FeBO3 in Pnma, #62 was studied in r2SCAN+U, where its electron band mass equals 16.00 mₑ.
Within r2SCAN shifted to the HSE06 gap, RhHgF6 in R-3, #148 is found to have a no(589 nm) of 1.92 and a c-axis refractive index at 589 nm of 2.12.
Zn4Au3CuSr2 in P-4m2, #115 was studied in r²SCAN, where its Sr-site Vzz equals 0.83 ×10²¹ V/m², its strontium electric field gradient (EFG) asymmetry parameter equals 0.88, its unsigned quadrupole coupling constant (QCC) of Sr equals 6.13 MHz, its highest-frequency Sr NQR line equals 0.955 MHz, its Cu-site Vzz equals 3.53 ×10²¹ V/m² and its copper electric field gradient (EFG) asymmetry parameter equals 0.00.
TiAg2Cs2S4 in P4_2/mcm, #132 was studied in HSE, where its enthalpy of formation equals -1.13 eV atom⁻¹.
Within r2SCAN+SOC, electrons in Ag2Al2SeS3 in C2 is found to have a max. power factor/τ (T = 300 K) of 1.9 ×10¹⁰ W/(m K² s), a max. power factor/τ (T = 600 K) of 5.3 ×10¹⁰ W/(m K² s) and a max. power factor/τ (T = 900 K) of 9.5 ×10¹⁰ W/(m K² s).
Within r2SCAN+SOC, holes in LiAlSiO4·H2O in Pna2_1, #33 (remark: The holes are so heavy that they may hop rather than move in bands, which the calculation assumes) is found to have a Seebeck coefficient at 300 K and a carrier concentration of 1e+18 cm⁻³ of 766 μV/K, a Seebeck coefficient at 300 K and a carrier concentration of 1e+19 cm⁻³ of 568 μV/K, a Seebeck coefficient at 300 K and a carrier concentration of 1e+20 cm⁻³ of 370 μV/K and a Seebeck coefficient at 300 K and a carrier concentration of 1e+21 cm⁻³ of 172 μV/K.
Zn3Pt2Sc2 in C2/m, #12 was studied in r²SCAN, where its Fermi-level DOS projected onto Sc 3d orbitals (per eV per Sc atom) equals 0.80, its Fermi-level DOS projected onto Pt 5d orbitals (per eV per Pt atom) equals 0.13 and its Fermi-level DOS projected onto Zn 3d orbitals (per eV per Zn atom) equals 0.011.
Within r2SCAN+U, the (110) face of NiLa2O3F2 in Cccm, #66 (F-terminated, with Ni beneath, from the bulk band edges) is found to have an E_vac − E_VBM of 5.21 eV.
Within r²SCAN, MoPbRbO5 in C2/c, #15 is found to have a λ at the reflectance dip of 570 nm and a reflectivity at the bottom of the spectral dip of 9 %.
Within r²SCAN, the point defect P_i in In5NiEu in P4/mmm, #123 is found to have a relaxation volume Ω_rel of an interstitial phosphorus atom of 22.6 Å3 and a change in the cell's net magnetic moment due to a single phosphorus interstitial of 0.00 Bohr magnetons.
C10H18Cl2CoN6 in P-1 was studied in r2SCAN+rVV10, where its enthalpy of formation equals -0.21 eV atom⁻¹.
Co2Ga2Ge in P-3m1 was studied in PBEsol+DMFT, where its maximum PM-phase persistent d-shell moment equals 0.139 Bohr magnetons, its maximum instantaneous local moment of a d shell equals 1.362 Bohr magnetons and its quasiparticle mass renormalisation equals 1.341.
Ag2CdGeTeSe3 in Cm was studied in HSE, where its calculated minimum direct energy gap equals 0.70 eV, its calculated Eg (with SOC) equals 0.62 eV and its calculated spin-orbit-corrected direct band-gap energy equals 0.62 eV.
Within r²SCAN, the (001) face of MgKSb in P4/nmm, #129 is found to have an E_vac − E_VBM of 2.36 eV.
Within r²SCAN, ZnCuIrMg in F-43m, #216 is found to have a plasma frequency ωp of 6.72 eV, a √⟨v_F²⟩ of 8.58 ×10⁵ m/s and a ρ0λ product of 9.81 ×10⁻¹⁶ Ω m².
Within r²SCAN, Pd20Mn3P6 in Fm-3m, #225 is found to have an enthalpy of formation of -0.52 eV atom⁻¹.
Interstitial P in Ca3AlP3 in Pnma (in the growth that favours it most) was studied in r2SCAN with HSE06 band edges (remark: further charges may be stable), where its defect formation energy at the valence band maximum (q = +3) equals 0.44 eV, its defect formation energy at the valence band maximum (q = +2) equals 0.70 eV, its defect formation energy at the valence band maximum (q = +1) equals 1.04 eV, its defect formation energy at the valence band maximum (q = 0) equals 1.86 eV and its defect formation energy at the valence band maximum (q = -1) equals 2.95 eV.
Within r²SCAN, LaPtZn2Ga in Imm2 is found to have a calculated Eg of 0.00 eV.
Within r2SCAN+D3(BJ), a 2D slab of NbSeTe in R3m, #160 (N = 3 layers) is found to have an average DOS within approximately ±0.2 eV of the Fermi level of 0.976 states/eV per atom.
Within r2SCAN+rVV10, Pt2PdBa6 in P-31m, #162 is found to have a L* value of 70, an a* of -5, a CIELAB b* of 18 and a C* (CIELAB color) of 19.
Within r2SCAN+rVV10, P42/mnm RuO2(100) on Fm-3m Co2FeAl(110) is found to have a shortest distance across the interface of 1.82 Å.
Within r²SCAN, SnAu2BaSe4 in I222, #23 is found to have a powder SHG coefficient of 20.1 pm/V, a maximum second-order NLO coefficient d for co-polarized fundamental and SH waves of 27.5 pm/V and a Miller's delta of 0.075 pm/V.
Within r²SCAN, InCuZr in Cmcm, #63 is found to have a L* value of 76, an a* of 1, a CIELAB b* of 2 and a C* (CIELAB color) of 2.
The (110) face of In3Pt2Sr in Cmcm, #63 (13.5 Å thick) was studied in r2SCAN+SOC, where its calculated Eg equals 0.00 eV.